Computed values

Formula; Space group; Case; Method; Remark; Computed band gap E_g [eV]; measured
CuCoBr4; I-4, tetragonal; -; HSE06; -; 1.62; -
K2TiTeO6; R3, rhombohedral; -; r2SCAN; -; 2.95; -
YRhGa4Al; P4/mmm, tetragonal; -; r2SCAN; -; 0.00; -
HfSnS4; P2/m, monoclinic; -; evGW0@r²SCAN; -; 1.06; -
CaMgSbI; -; ultrathin sheet, two layers, parallel, I over Sb; HSE06+D3; -; 2.09; -
lithium nitrate; R-3c, rhombohedral; -; HSE06; -; 5.19; -
L12 PtNi3; Pm-3m; +3% uniaxial strain along [110], other dimensions held; r2SCAN; -; 0.00; -
SrMg3SnN4; Cm, monoclinic; -; WC; -; 1.01; -
CsNdO2; P63/mmc, hexagonal; -; HSE06; 4f levels left out; 4.25; -
3R-silver indium oxide; -; -1% uniaxial strain along [11-20]; LDA; -; 0.30; unstrained AgInO2 (α, delafossite, R-3m): band gap = 1.9 eV
Ti2Mo(001); I4/mmm, tetragonal; 9.4 Å film; HSE06; -; 0.00; -
Rb2Zn(N3)4; Pca21, orthorhombic; -; HSE06; -; 5.27; -
RbYIn2Br6; R3, rhombohedral; -; PBEsol; -; 2.86; -
Rb5Hg2F12; C2/m; -; HSE06; -; 0.15; -
bismuth niobate; C2/c, monoclinic; -; HSE06; -; 3.76; BiNbO4 (phase not stated): band gap = 3.5 eV
LaSb2; Cmmm; on the lattice of LaBi2; r2SCAN; -; 0.00; unstrained LaSb2 (Cmce): band gap = 0 eV (a metal, no gap)
LaYTa2O8; P2, monoclinic; -; HSE06; -; 5.55; -
LaAuZn2Ge(100); I4mm, tetragonal; 4.2 Å film; HSE06; -; 0.00; -
Sc2Ti2Sn2O(100); I4/mmm, tetragonal; 4.1 Å film; HSE06; -; 0.00; -
Li4PdNp3S8; C2/m, monoclinic; -; r2SCAN; -; 0.00; -
(VxFe1−x)2O3 (x = 0.875); C2/c, monoclinic; chemically disordered alloy; HSE06; -; 1.97; -
SnVO4; I41md, tetragonal; -; HSE06; -; 2.76; -
InTaF6; R-3m, rhombohedral; -; evGW@r²SCAN; -; 8.64; -
Cs2TaSBr5; I4mm, tetragonal; -; PBEsol; -; 1.72; -